Computed values

Crystal	Space group	Theory	Result
Ac$_{3}$K$_{4}$S$_{8}$U	R$\bar{3}$m, no. 166	r²SCAN+rVV10	cell volume V (hexagonal axes, Z = 3) 1430 Å³
MoN$_{8}$WZn$_{6}$	Pm, no. 6	SevenNet-l3i5 (machine-learned potential)	cell volume V 201.1 Å³; number of atoms in the cell 16
Ca$_{2}$N$_{4}$TiZr	P4mm, no. 99	PET-MAD-S 1.6 (machine-learned potential)	cell volume V 117.7 Å³; number of formula units Z 1
BaO$_{3}$Sc	Pm$\bar{3}$m, no. 221	PET-OMAD-S (machine-learned potential)	cell volume V (5 atoms) 71.16 Å³
B2 CoHf	-	r²SCAN+D4	cell volume V (Z = 1) 31.66 Å³; volume per atom 15.83 Å³
BaO$_{6}$SnSrTi	Pmm2, no. 25	MACE-MPA-0 (machine-learned potential)	cell volume V (10 atoms) 135.8 Å³
CSi11	Pmm2	GFN1-xTB (tight binding)	cell volume V (Z = 1) 238.4 Å³; volume per atom 19.87 Å³
AgRh$_{2}$	P$\bar{3}$m1, no. 164	MACE-MPA-0 (machine-learned potential)	cell volume V (Z = 1) 45.84 Å³; volume per atom 15.28 Å³
LiNbO$_{6}$SrZr	F$\bar{4}$3m, no. 216	DFT-LDA	cell volume V 522.2 Å³; number of atoms in the cell 40
AlGa$_{2}$InP$_{4}$	Amm2, no. 38	GFN1-xTB (tight binding)	cell volume V 366.5 Å³; number of formula units Z 2; volume per atom 22.90 Å³
CaSbSr	I4/mmm, no. 139	r²SCAN+rVV10	cell volume V 409.0 Å³; number of formula units Z 4
SnSe2	Pbcn	r2SCAN meta-GGA	cell volume V (Z = 4) 318.4 Å³
C$_{30}$H$_{44}$N$_{2}$O$_{4}$	P$\bar{1}$, no. 2	r²SCAN+rVV10	cell volume V (Z = 1) 645.6 Å³
IrPTe	Pca2$_{1}$, no. 29	BEEF-vdW	cell volume V 229.9 Å³; number of atoms in the cell 12
NbTaW$_{10}$	P$\bar{1}$, no. 2	r2SCAN meta-GGA	cell volume V 194.3 Å³; number of formula units Z 1
Ge$_{4}$Ni$_{2}$Y$_{3}$	C2/m, no. 12	r2SCAN meta-GGA	cell volume V (18 atoms) 337.5 Å³; volume per atom 18.75 Å³
Mg2GeO4	C2/m	rigid-ion Morse (force field)	cell volume V 140.9 Å³; number of atoms in the cell 14
Pt$_{8}$Si	I4/mmm, no. 139	r2SCAN meta-GGA	cell volume V (18 atoms) 268.7 Å³
monoclinic O$_{2}$Zr	P2$_{1}$/c, no. 14	rigid-ion Morse (force field)	cell volume V (Z = 4) 141.6 Å³; volume per atom 11.80 Å³
Ba$_{4}$Br$_{10}$Sn	I4/m, no. 87	HSE06 hybrid DFT	cell volume V 1112 Å³; number of formula units Z 2; volume per atom 37.05 Å³
Heusler GaRu$_{2}$Ti	-	r2SCAN meta-GGA	cell volume V 222.6 Å³; number of atoms in the cell 16; volume per atom 13.91 Å³
NaCaPuCl6	P-31c, #163	r²SCAN+U	cell volume V 519.3 Å³; number of formula units Z 2
AsCa$_{2}$H$_{3}$O$_{6}$	P$\bar{6}$2m, no. 189	SevenNet-0 (machine-learned potential)	cell volume V 135.0 Å³; number of atoms in the cell 12; volume per atom 11.25 Å³
InN$_{6}$Sc$_{3}$Y$_{2}$	C2/m, no. 12	r2SCAN meta-GGA	cell volume V 305.7 Å³; number of atoms in the cell 24
B2 NiZn	-	r2SCAN meta-GGA	cell volume V (Z = 1) 23.14 Å³; volume per atom 11.57 Å³
B2 CuSc	-	MACE-MPA-0 (machine-learned potential)	cell volume V (2 atoms) 34.68 Å³
SrPd2Pb2	P4/nmm	HISS	cell volume V 250.2 Å³; number of formula units Z 2
Hf2Ir	P4/mmm	DFT (PBEsol)	cell volume V (Z = 2) 110.6 Å³; volume per atom 18.43 Å³
AlGa$_{3}$N$_{4}$	Cm, no. 8	GFN1-xTB (tight binding)	cell volume V 204.8 Å³; number of formula units Z 2
ScSi$_{2}$V	Pmn2$_{1}$, no. 31	AM05	cell volume V (8 atoms) 119.9 Å³; volume per atom 14.99 Å³
Se$_{3}$Ti	P2$_{1}$/m, no. 11	r²SCAN+D3(BJ)	cell volume V 172.6 Å³; number of formula units Z 2
CaLaPt$_{4}$	Immm, no. 71	rMS-RPBEl	cell volume V 269.2 Å³; number of formula units Z 2